Computed values

Crystal; Symmetry; Theory; Ba-site Vzz [×10²¹ V/m²]; EFG asymmetry (Ba); Ba quadrupolar coupling magnitude [MHz]; Highest Ba NQR frequency [MHz]; Bi-site Vzz [×10²¹ V/m²]; EFG asymmetry (Bi)
tetragonal BiBa2O4; I4/mmm, #139; DFT (r2SCAN); -9.41; 0.00; 53.7; 26.8; -11.0; 0.00